Simulation summary

formula & functional & remark & result \\
\hline
trigonal Sb$_2$Te (0001) grown on monoclinic Ni$_3$Sn$_4$ (001) & r²SCAN+rVV10 & - & work of separation 1.02 J m-2; shortest film–substrate distance 2.47 Å; contact potential -0.00276 eV \\
Os(0001) on MgCO3(10−14) (calcite structure) & r²SCAN+rVV10 & this method failed a lab check: a work of adhesion's change between two substrates & work of separation 0.64 J m-2; min(W$_{sep}$, 2γ_metal) 0.64 J m-2; angle of contact 145 degrees \\
scheelite-type HfGeO$_4$ (112) covered by Ir (001) & r²SCAN+rVV10 & this method failed a lab check: a work of adhesion's change between two substrates & work of separation 2.22 J m-2; min(W$_{sep}$, 2γ_metal) 2.22 J m-2; angle of contact 112 degrees \\
tetragonal In (001) grown on tetragonal IrO$_2$ (100), lattice match 3 & r²SCAN+rVV10 & - & work of separation 2.37 J m-2; shortest film–substrate distance 2.04 Å; contact potential -2.07 eV \\
cubic ThNiSn (110) grown on orthorhombic Sb$_2$S$_3$ (100) & r²SCAN+rVV10 & - & work of separation 1.81 J m-2; shortest film–substrate distance 2.26 Å; interface dipole -0.92 eV \\
tetragonal CoSn$_2$ (100) grown on monoclinic MoO$_2$ (010), lattice match 2 & r²SCAN+rVV10 & - & work of separation 0.764 J m-2; shortest film–substrate distance 2.11 Å; contact potential -1.72 eV \\
I41/amd HfSiO4(100) on P4/nmm Bi2OS2(001) & r²SCAN+rVV10 & - & work of separation 0.653 J m-2; shortest film–substrate distance 2.72 Å; interface dipole 0.354 eV \\
P4/mmm TaRu(101) on Fm-3m CeO2(110) & r²SCAN+rVV10 & this method failed a lab check: work of separation & work of separation 2.64 J m-2 \\